Simulation summary

With optB88-vdW, we obtain for CsSc(SeO3)2 (space group Pnma) a cell volume V (40 atoms) of 685.2 Å³ and a volume per atom of 17.13 Å³. Calculations on orthorhombic Cs₂SrClI₃ (space group #71) with BEEF-vdW yield a unit-cell volume of 748.6 Å³, a number of atoms in the cell of 14 and a volume per atom of 53.47 Å³. With DFT (LDA), we obtain for tetragonal Y₂RePt₃Si₄ (space group #115) a unit-cell volume (Z = 1) of 165.0 Å³. With DFT (LDA), we obtain for ScGaO3 (space group P63/mmc) a volume of the conventional unit cell of 107.3 Å³ and a number of formula units Z of 2. With r2SCAN+rVV10, we obtain for rhombohedral CaHg₄S₃Te₂ (space group #160) a unit cell volume (hexagonal axes, Z = 3) of 907.1 Å³ and a volume per atom of 30.24 Å³. Calculations on orthorhombic CoNiGeSi (space group #25) with PET-OMat-S (machine-learned potential) (remark: doubtful: it relaxed to a cell whose proportions differ from the given one's by over 8%) yield a unit-cell volume (4 atoms) of 49.04 Å³. With SCAN, we obtain for tetragonal Na3SbS4 (space group P-421c) a unit cell volume (Z = 2) of 367.0 Å³ and a volume per atom of 22.94 Å³. Calculations on monoclinic ordered Sn₀.₂₅Si₀.₇₅O₂ (space group #5) with SevenNet-0 (machine-learned potential) yield a unit cell volume (24 atoms) of 397.0 Å³.